Simulation summary

CmSiO$_{4}$ (I4$_{1}$/amd) by DFT-r2SCAN => total magnetization 6 μB per formula unit, magnetic polarization J 0.91 T, spin polarisation at the Fermi level 100 %